compound, symmetry, case, functional, remark, hole effective mass (harmonic mean over directions) [m_0]
Cu2InGaO4, "R-3m, rhombohedral", -, r2SCAN meta-GGA, doubtful, 3.024
CsKPdSi2, "P-6m2, hexagonal", -, r2SCAN meta-GGA, doubtful, 0.657
alpha-PbO, "P4/nmm, tetragonal", shear strain of +6.75% between the [100] and [001] directions, rVV10, doubtful, 2.926
CsTl2BiF6, R3, -, DFT (PBEsol), doubtful, 2.629
CsBaF3, "R3c, rhombohedral", -, TASK, doubtful, 2.034
BaSn3O4, "P-62c, hexagonal", -, TASK, -, 0.888
ScTaO4, "P21, monoclinic", -, r2SCAN meta-GGA, doubtful, 3.375
BaBiAlS4, C2/m, -, r2SCAN meta-GGA, doubtful, 1.435